Simulation summary

La2AsBi [P4/mmm] | r²SCAN | cell volume V (Z = 1): 133.6 Å³
Ti5Ir [Cmmm] | r²SCAN+rVV10 | cell volume V (Z = 2): 192.5 Å³ | volume per atom: 16.04 Å³
NaKTaNbO6 [R3] | GGA-PBEsol | cell volume V (hexagonal axes): 419.4 Å³ | number of atoms in the cell: 30
CdGaSn2 [P4/mmm] | optPBE-vdW | cell volume V: 101.3 Å³ | number of atoms in the cell: 4
CsNiCl3-type CsCdBr3 | GGA-PBE | cell volume V (10 atoms): 374.8 Å³
Th2Sn [P63/mmc] | r²SCAN | cell volume V: 180.9 Å³ | number of formula units Z: 2
MgCdHgZnS4 [I-4] | GGA-PBEsol | cell volume V: 365.4 Å³ | number of formula units Z: 2 | volume per atom: 22.84 Å³
Cd4(NO3)F7 [C2/m] | HSE06+D3 | cell volume V (60 atoms): 767.4 Å³
Rb2Na4O3 [R-3m] | r²SCAN+rVV10 | cell volume V (hexagonal axes): 497.9 Å³ | number of atoms in the cell: 27 | volume per atom: 18.44 Å³
Ru2CuAl4 [I4/mmm] | r²SCAN | cell volume V: 198.0 Å³ | number of formula units Z: 2 | volume per atom: 14.14 Å³
NiZn5 [R32] | HSE | cell volume V (hexagonal axes, 18 atoms): 243.9 Å³
NbCoSn [F-43m] | GGA-PBE | cell volume V: 212.5 Å³ | number of atoms in the cell: 12 | volume per atom: 17.71 Å³